Cs2PdH4 (P4_2/mnm, tetragonal) / optPBE-vdW / conventional cell volume (14 atoms): 344.6 Å³
hexagonal FeGe (P6/mmm) / DFT-r2SCAN / conventional cell volume (6 atoms): 88.50 Å³ / volume per atom: 14.75 Å³
MgTa2O6 (Pbcn, orthorhombic) / DFT-HSE06 / conventional cell volume: 409.0 Å³ / number of formula units Z: 4 / volume per atom: 11.36 Å³
RbZnCrCl6 (P312, trigonal) / r2SCAN+U+rVV10 / conventional cell volume: 244.4 Å³ / number of atoms in the cell: 9 / volume per atom: 27.16 Å³
BaLu2O4 (P2_1/m, monoclinic) / DFT-r2SCAN / conventional cell volume: 241.9 Å³ / number of formula units Z: 2 / volume per atom: 17.28 Å³
rock-salt ScN / PET-OMAD-S (machine-learned potential) / conventional cell volume (Z = 4): 89.09 Å³
C5H2N2Cl6 (C2, monoclinic) / r2SCAN+D4 / conventional cell volume (30 atoms): 517.5 Å³
AgTaO3 (R-3c) / DFT-PBE / conventional cell volume (hexagonal axes): 374.2 Å³ / number of atoms in the cell: 30
Pb4CdS5 (I4/m, tetragonal) / DFT-HSE06 / conventional cell volume (20 atoms): 509.0 Å³
Pb4CdTe5 (Immm, orthorhombic) / GFN1-xTB (tight binding) / conventional cell volume: 600.9 Å³ / number of atoms in the cell: 20 / volume per atom: 30.04 Å³
Sn2SeS3 (R-3m) / SCAN+rVV10 / conventional cell volume (hexagonal axes): 869.1 Å³ / number of formula units Z: 6
Ag2In2Te3S (C2, monoclinic) / DFT-PBEsol / conventional cell volume: 486.7 Å³ / number of formula units Z: 2
Ba2HgAsSb (P21/m) / DFT-r2SCAN / conventional cell volume (10 atoms): 371.4 Å³
Ba2HfSTe2Se (Immm, orthorhombic) / DFT-r2SCAN / conventional cell volume: 456.3 Å³ / number of formula units Z: 2 / volume per atom: 32.59 Å³
ScSi2O6 (P21/m) / DFT-r2SCAN / conventional cell volume: 871.9 Å³ / number of atoms in the cell: 72 / volume per atom: 12.11 Å³
Ba2HfMoO6 (P4/mmm) / r2SCAN+U / conventional cell volume: 140.8 Å³ / number of formula units Z: 1
Bi8O8Te3S (P4/mmm, tetragonal) / MACE-MPA-0 (machine-learned potential) / conventional cell volume (Z = 1): 398.5 Å³
Cr2GaGe (P4/nmm, tetragonal) / DFT-r2SCAN / conventional cell volume: 250.6 Å³ / number of atoms in the cell: 16
ScAl2BN4 (R3m, rhombohedral) / DFT-HSE06 / conventional cell volume (hexagonal axes): 245.3 Å³ / number of formula units Z: 3
InGa5N6 (P3m1, trigonal) / GFN1-xTB (tight binding) / conventional cell volume: 163.0 Å³ / number of atoms in the cell: 12
Sr4AsSe2I (P2/m) / DFT-HSE06 / conventional cell volume: 264.3 Å³ / number of formula units Z: 1
RbLi2CeBr6 (R-3, rhombohedral) / r2SCAN+U / conventional cell volume (hexagonal axes, 30 atoms): 1082 Å³
MgLa3Ru (Pm-3m, cubic) / DFT (LDA) / conventional cell volume (5 atoms): 158.2 Å³
PdAg2 (Immm, orthorhombic) / DFT-PBE / conventional cell volume (Z = 2): 101.2 Å³